Compound, Symmetry, Case, Theory, Result
Ca3Al2N4, C2/c, at 600 K, r2SCAN, third-order anharmonic force in classically sampled thermal configurations as a percent of the harmonic force 19; percentage contribution of four-phonon processes to the scattering of heat-carrying phonons 16; percent of lattice heat conduction due to interband phonon tunneling 27
cubic Al3Na4Ge3O12I, P-43n, temp. 600 K, r2SCAN, third-order anharmonic force in classically sampled thermal configurations as a percent of the harmonic force 23; percentage contribution of four-phonon processes to the scattering of heat-carrying phonons 28; percent of lattice heat conduction due to interband phonon tunneling 38
orthorhombic AgK2As, Cmcm, temp. 300 K, r²SCAN+rVV10, third-order anharmonic force in classically sampled thermal configurations as a percent of the harmonic force 25; percentage contribution of four-phonon processes to the scattering of heat-carrying phonons 11; percent of lattice heat conduction due to interband phonon tunneling 8
hexagonal AlCdCe3S7, P63, temp. 300 K, r2SCAN, third-order anharmonic force in classically sampled thermal configurations as a percent of the harmonic force 18; percentage contribution of four-phonon processes to the scattering of heat-carrying phonons 6; percent of lattice heat conduction due to interband phonon tunneling 20
trigonal Ga2Mg2Se3S2, P-3m1, temp. 300 K, r²SCAN+rVV10, third-order anharmonic force in classically sampled thermal configurations as a percent of the harmonic force 20; percentage contribution of four-phonon processes to the scattering of heat-carrying phonons 7; percent of lattice heat conduction due to interband phonon tunneling 2
Cr(PO4)F, C2/c, at 600 K, r²SCAN+U, third-order anharmonic force in classically sampled thermal configurations as a percent of the harmonic force 22; percentage contribution of four-phonon processes to the scattering of heat-carrying phonons 24; percent of lattice heat conduction due to interband phonon tunneling 16
hcp Hf, P63/mmc, temp. 300 K, r2SCAN, third-order anharmonic force in classically sampled thermal configurations as a percent of the harmonic force 14; percentage contribution of four-phonon processes to the scattering of heat-carrying phonons 11; percent of lattice heat conduction due to interband phonon tunneling 0.00
monoclinic MoZnO4, P21/c, temp. 300 K, r2SCAN, third-order anharmonic force in classically sampled thermal configurations as a percent of the harmonic force 15; percentage contribution of four-phonon processes to the scattering of heat-carrying phonons 21; percent of lattice heat conduction due to interband phonon tunneling 25
hexagonal In2H3P3O9, P63/m, temp. 300 K, r2SCAN, third-order anharmonic force in classically sampled thermal configurations as a percent of the harmonic force 15
Sr2Mn(BO3)2, C2/m, at 300 K, r²SCAN+U, third-order anharmonic force in classically sampled thermal configurations as a percent of the harmonic force 14; percentage contribution of four-phonon processes to the scattering of heat-carrying phonons 9; percent of lattice heat conduction due to interband phonon tunneling 11
Ba2MnO4, I4/mmm, at 600 K, r²SCAN+U, third-order anharmonic force in classically sampled thermal configurations as a percent of the harmonic force 22; percentage contribution of four-phonon processes to the scattering of heat-carrying phonons 11; percent of lattice heat conduction due to interband phonon tunneling 16
Ti3O, P-31c, at 600 K, r2SCAN, third-order anharmonic force in classically sampled thermal configurations as a percent of the harmonic force 20; percentage contribution of four-phonon processes to the scattering of heat-carrying phonons 5